First-principles data

Crystal, Space group, expt., Theory, Remark, Formation energy per atom [eV atom⁻¹]
ZrHf3Y3LaO14, R-3m, -, SevenNet-0 (machine-learned potential), -, -3.56
C22H34CoN2O20Zn, P-1, -, r²SCAN+U+rVV10, -, -0.70
CoSn2Si2 (cobalt tin silicide), C2/m, -, LDA, doubtful: it includes the strain energy of another functional's geometry, 0.00
Ca-Sn compound CaSn2, R-3m, -, r²SCAN, -, -0.55
Zn2Rb2H4ClF, I4/mmm, -, PET-MAD-S 1.6 (machine-learned potential), -, -0.72
SiN, Pnnm, -, PET-MAD-S 1.6 (machine-learned potential), -, -0.97
Bi2TeSe2, Immm, Bi2TeSe2 (R-3m): formation enthalpy -128 kJ/mol, r²SCAN+rVV10, -, -0.28
Lu-Rh-Ni compound LuRh2Ni, P4/mmm, -, GGA-PBEsol, -, -0.43